Computed values

Zr3Al3N [Fd-3m] by DFT-r2SCAN → phonon-limited resistivity at room temperature along the most conductive direction (r2SCAN, with any spin-orbit correction) 74.17 uOhm cm